Computed values

Task: estimate the r²SCAN with HSE06 band edges result for a Li dopant on a Ca site in cotunnite-type calcium fluoride (under the most favorable growth conditions for the defect).
Answer: formation energy with Fermi level in mid gap -1.63 eV

Task: estimate the r²SCAN+rVV10 with HSE06 band edges result for a Zn dopant on a Ga site in GaPoBr (P21/c, #14) (under the most favorable growth conditions for the defect) (remark: further charges may be stable).
Answer: formation energy with Fermi level in mid gap 0.53 eV

Q: What does r²SCAN with HSE06 band edges give for Dy on Cd's site in Cu2CdSiSe4 (Pmn21) (in the growth that favours it most) (remark: further charges may be stable)?
A: The formation energy with Fermi level in mid gap is 1.31 eV.

Task: estimate the r²SCAN with HSE06 band edges result for an Ir vacancy in Ir2CaP2 (P3221, #154) (Wyckoff position 3b (0.49, 0, 1/6), most favorable growth conditions for this defect).
Answer: formation energy with Fermi level in mid gap 1.48 eV